Computed values

Formula  Symmetry  Method  Result
AuTiSi2  Cmcm  r2SCAN  nearest-neighbour Si–Si distance 2.33 Å; minimum gold–silicon bond distance d_min 2.43 Å; minimum titanium–silicon bond distance d_min 2.55 Å
C14Cl10  P-1  r2SCAN+rVV10  nearest-neighbour C–C distance 1.38 Å; minimum carbon–chlorine bond distance d_min 1.71 Å
GaNb3P6O24  R3  r2SCAN  minimum phosphorus–oxygen bond distance d_min 1.49 Å; minimum gallium–oxygen bond distance d_min 1.94 Å; minimum niobium–oxygen bond distance d_min 1.94 Å
ReTlOCl4  C2/m  r2SCAN+rVV10  minimum rhenium–oxygen bond distance d_min 1.86 Å; minimum rhenium–chlorine bond distance d_min 2.34 Å; minimum thallium–chlorine bond distance d_min 3.17 Å